First-principles data

CsBO2 (R-3c) by r²SCAN -> ε_s 7.6
Ba2Mg3AlGe4 (P-4m2, #115) by r²SCAN -> shear modulus μ 31.3 GPa, modulus of elasticity 77.6 GPa, lateral contraction ratio ν 0.24, density 4.57 g/cm³, modulus of hydrostatic compression 49.9 GPa, elastic anisotropy index Aᵁ 0.07
Cs3TiF7 (P4/mbm, #127), mobile electrons by r2SCAN + SOC (remark: The electrons are so heavy that they may hop rather than move in bands, which the calculation assumes) -> thermoelectric power (TEP) at 300 K with doping of 1e+18 per cubic centimetre -833 uV/K, thermoelectric power (TEP) at 300 K with doping of 1e+19 per cubic centimetre -634 uV/K, thermoelectric power (TEP) at 300 K with doping of 1e+20 per cubic centimetre -436 uV/K, thermoelectric power (TEP) at 300 K with doping of 1e+21 per cubic centimetre -236 uV/K
Ag3SnF7 (Cm, #8) by r²SCAN -> hole effective mass along a 13 m_0, b-axis hole effective mass 24 m_0
Ba2Ni2Ag (Immm) by r²SCAN -> EFG tensor eigenvalue V_zz for Ba 6.18 ×10²¹ V/m², η of the EFG at Ba 0.54, magnitude of C_Q(Ba) 35.3 MHz, highest pure quadrupole resonance frequency of barium 18.5 MHz, EFG tensor eigenvalue V_zz for Ni 4.54 ×10²¹ V/m², η of the EFG at Ni 0.68
Ag2CuF4 (Cmmm) by r²SCAN -> magnetic moment per atom 0.14 μB/atom
interface of CdSe0.1875Te0.8125 with Cd0.875Mg0.125Se0.1875Te0.8125, coherently strained to (001)-oriented CdTe by HSE06 + SOC -> conduction-band offset (Cd0.875Mg0.125Se0.1875Te0.8125 minus CdSe0.1875Te0.8125) 0.109 eV, valence-band offset (CdSe0.1875Te0.8125 minus Cd0.875Mg0.125Se0.1875Te0.8125) 0.068 eV, computed bandgap of CdSe0.1875Te0.8125 1.128 eV, computed bandgap of Cd0.875Mg0.125Se0.1875Te0.8125 1.305 eV
Hf5Mo2 (I4/mmm) by r²SCAN -> formation energy 0.02 eV atom⁻¹